Compound & Symmetry & System & Functional & Remark & Result & experiment \\
\hline
indium(III) nitrate & Cc, monoclinic & fluorine-for-oxygen substitution, 4a (0.04, 0.33, 0.81) & r2SCAN with HSE06 band edges & - & ZPL (h⁺ capture at q = -1) 2.76 eV; classical barrier height E$_b$ for nonradiative h⁺ capture at q = -1 0.17 eV & - \\
Fe$_2$Mn$_3$Si$_3$ & P6$_3$/mcm, hexagonal & double counting: fixed, kelvin: 600 & r2SCAN+DMFT at 600 K with a fixed double counting, paramagnetic & - & DMFT gap in the paramagnetic phase 0.0 eV & - \\
Mn$_2$NiPt$_8$ & C2/m, monoclinic & - & r²SCAN & - & mean Bader charge on manganese atoms 1.05 e; mean Bader charge on nickel atoms 0.54 e; mean Bader charge on platinum atoms -0.33 e & - \\
stannous tungstate & P2$_1$/c, monoclinic & - & HSE & - & theoretical E$_g$ 3.14 eV & SnWO4 (β, cubic, P213): band gap = 2.6 eV \\
Ag$_2$La$_2$O$_2$SeTe & P4mm, tetragonal & strontium-for-silver substitution, defect formation energy minimized over growth conditions & r2SCAN with HSE06 band edges & further charges may be stable & charge-state +1 formation energy (E$_F$ at the VB maximum) 1.57 eV; charge-state -1 formation energy (E$_F$ at the VB maximum) 5.21 eV & - \\
NaS2 & I-42d & F on S's site, site 16e at 0.03 0.25 0.3 & r2SCAN with HSE06 band edges & further charges may be stable & no-phonon line energy for electron trapping by the defect in charge state 0 1.44 eV; reorganization energy for electron capture by the q = 0 defect 0.47 eV; mean phonon energy E$_{ph}$ for capture of an electron by the 0 charge state 42 meV; Huang–Rhys factor S (lower bound, electron capture, q = 0) 11.3; classical ΔE$_b$ for nonradiative electron capture at charge 0 0.50 eV; emission maximum assuming radiative electron capture by a center of charge 0 0.97 eV & - \\
AlB$_{14}$Li & Imma, orthorhombic & conduction-band electrons & HSE06+SOC & - & thermopower S with 1e+18 carriers/cm³ at 300 K -455 uV/K; thermopower S with 1e+19 carriers/cm³ at 300 K -260 uV/K; thermopower S with 1e+20 carriers/cm³ at 300 K -96 uV/K; thermopower S with 1e+21 carriers/cm³ at 300 K -22 uV/K & - \\
titanite-type MnO$_5$Si$_2$ & - & - & PBEsol+DMFT at 600 K & - & DMFT fractional weight of one magnetic ion species in the states at the poorer gap edge 0.00 % & - \\
cotunnite-type lead dibromide & - & - & OFR2 & - & E$_f$ -0.97 eV atom⁻¹ & formation enthalpy = -277.4 kJ/mol (298 K) \\
Hf$_3$S$_5$Te & P3m1, trigonal & +1.5% [11-20]/[0001] shear strain & LDA & - & density of states within about 0.2 eV of the Fermi energy 0.199 states/eV per atom & - \\
La2Pt3Al4Si2 & Cmmm & - & r²SCAN & - & La-5d N(E$_F$) per eV per La atom 0.65; La-4f N(E$_F$) per eV per La atom 0.079; Pt-5d N(E$_F$) per eV per Pt atom 0.20; Al-3p N(E$_F$) per eV per Al atom 0.37; Si-3p N(E$_F$) per eV per Si atom 0.26 & - \\
MnInTiS3 & Cmcm, orthorhombic & - & HSE & - & theoretical E$_g$^dir 0.77 eV & - \\
half-Heusler HfPtSn & - & - & r²SCAN & - & bulk modulus B$_0$ 153 GPa & - \\
Br$_9$K$_2$Nb$_3$ & C2/m, monoclinic & - & r2SCAN+rVV10 & elastically unstable & stiffness matrix element C$_{46}$ -0.8 GPa & - \\
Ca4AsI5 & C2/m & - & diffusion Monte Carlo on cohesion (with LDA's fixed nodes) & - & E$_{coh}$ (DMC) 3.54 eV atom⁻¹ & - \\
Ba$_6$HfS$_{14}$Zn$_6$ & I4/mcm, tetragonal & - & r²SCAN & - & effective mass of holes in the a–b plane 3.9 mₑ; hole effective mass along c 1.7 mₑ & - \\